{"formula": "BiSbGeO5", "sg": "Cm", "xc": "CHGNet 0.3.0+D3(BJ) (machine-learned potential)", "cell volume V (Z = 4) [Å³]": 449.4}
{"formula": "La5Cu", "sg": "P4/mmm", "xc": "HSE06", "cell volume V (Z = 1) [Å³]": 204.4}
{"formula": "Zr6ScGa2P3", "sg": "C2/m", "xc": "MACE-MPA-0 (machine-learned potential)", "cell volume V [Å³]": 479.6, "number of atoms in the cell": 24, "volume per atom [Å³]": 19.98}
{"formula": "Li3O", "sg": "P-3m1", "xc": "r²SCAN", "cell volume V (8 atoms) [Å³]": 81.28}
{"formula": "beta-strontium disilicide", "xc": "LDA", "cell volume V (12 atoms) [Å³]": 258.6, "volume per atom [Å³]": 21.55}
{"formula": "stage-1 rubidium graphite", "xc": "PBE", "cell volume V (Z = 8) [Å³]": 989.3}
{"formula": "Nb4MnSi3", "sg": "I4/mcm", "xc": "r²SCAN", "cell volume V [Å³]": 489.0, "number of atoms in the cell": 32, "volume per atom [Å³]": 15.28}
{"formula": "anti-CdI2-type dititanium oxide", "xc": "mBEEF", "cell volume V [Å³]": 36.49, "number of atoms in the cell": 3, "volume per atom [Å³]": 12.16}
{"formula": "Ta2AlB6", "sg": "P6/mmm", "xc": "r²SCAN", "cell volume V (9 atoms) [Å³]": 79.83}
{"formula": "TaNiOs", "sg": "P21/m", "xc": "r²SCAN", "cell volume V (Z = 2) [Å³]": 85.98, "volume per atom [Å³]": 14.33}
{"formula": "Mo3S7Br4", "sg": "C2/m", "xc": "r²SCAN+D4", "cell volume V (56 atoms) [Å³]": 1564, "volume per atom [Å³]": 27.92}
{"formula": "tantalum dioxide", "sg": "P21/c", "xc": "r²SCAN", "cell volume V [Å³]": 139.9, "number of atoms in the cell": 12, "volume per atom [Å³]": 11.66}